Computed values

compound, space group, theory, remark, result
MgSnAsP, Cc, r2SCAN + SOC, -, intrinsic σ/τ at 900 K 0.00098 ×10¹⁸ per Ω m s
monoclinic ruthenium tetraphosphide, -, r2SCAN + SOC, "The undoped crystal's own electrons and holes change the coefficient by 10 μV/K or more up to 10¹⁹ per cm³ at 900 K, and the second set's often at heavier doping and lower temperature too. Those values hang on the gap, and on giving electrons and holes the same relaxation time. r2SCAN usually makes a gap too narrow. HSE06 gives these bands a gap of 1.49 eV", intrinsic σ/τ at 600 K 0.0022 ×10¹⁸ per Ω m s; intrinsic σ/τ at 900 K 0.089 ×10¹⁸ per Ω m s
As2Te5, "C2/m, no. 12", HSE06 + SOC, -, smallest principal value of intrinsic σ/τ at 300 K 1.5 ×10¹⁸ per Ω m s; smallest principal value of intrinsic σ/τ at 600 K 2.1 ×10¹⁸ per Ω m s; smallest principal value of intrinsic σ/τ at 900 K 3.1 ×10¹⁸ per Ω m s
Hg3TeSe2, Cc, HSE06 + SOC, -, "σ/τ (undoped, best-conducting axis, 300 K) 0.68 ×10¹⁸ per Ω m s; σ/τ (undoped, best-conducting axis, 600 K) 1.8 ×10¹⁸ per Ω m s; σ/τ (undoped, best-conducting axis, 900 K) 3.1 ×10¹⁸ per Ω m s; σ/τ (no doping, second principal direction, T = 300 K) 0.57 ×10¹⁸ per Ω m s; σ/τ (no doping, second principal direction, T = 600 K) 1.6 ×10¹⁸ per Ω m s; σ/τ (no doping, second principal direction, T = 900 K) 2.8 ×10¹⁸ per Ω m s"